Calculated properties

| Compound | Symmetry | Method | Remark | Result |
|---|---|---|---|---|
| orthorhombic sodium tetrafluoroborate (NaBF4) | #19 | r²SCAN | - | cell volume (Z = 4) 276.5 Å³ |
| MgAs4 | P21/c | TPSS | - | cell volume 236.7 Å³; number of atoms in the cell 10 |
| monoclinic Ge1 Hf2 Si3 Ti2 | #6 | PET-MAD-S 1.6 (machine-learned potential) | - | cell volume 129.6 Å³; number of formula units Z 1 |
| monoclinic O48 Pb7 Sn1 Ti16 | #12 | B3LYP | - | cell volume (144 atoms) 1758 Å³ |
| tetragonal Cu9 Fe9 S16 | #111 | r²SCAN | - | cell volume (Z = 1) 593.3 Å³ |
| orthorhombic Ba1 Bi5 | #71 | PBEsol | doubtful: it relaxed to a cell whose proportions differ from the given one's by over 8% | cell volume 399.1 Å³; number of atoms in the cell 12 |
| Nb2CSb MAX phase | - | OFR2 | - | cell volume 125.9 Å³; number of atoms in the cell 8; volume per atom 15.73 Å³ |
| orthorhombic Al1 Ga1 Ge2 Sr2 Zn4 | #38 | PBEsol | doubtful: it relaxed to a cell whose proportions differ from the given one's by over 8% | cell volume 393.7 Å³; number of atoms in the cell 20; volume per atom 19.68 Å³ |
| triclinic B19 Co1 Fe8 Mn11 | #1 | r²SCAN | - | cell volume 324.9 Å³; number of atoms in the cell 39 |
| orthorhombic Mo1 P1 Tc1 | #62 | r²SCAN | - | cell volume 165.7 Å³; number of formula units Z 4 |
| orthorhombic Al1 As2 K3 Li1 Mg1 Sb1 | #72 | r2SCAN+rVV10 | - | cell volume (72 atoms) 1921 Å³ |
| orthorhombic In1 Ir1 Pd1 Zn1 | #47 | r²SCAN | - | cell volume 61.72 Å³; number of atoms in the cell 4; volume per atom 15.43 Å³ |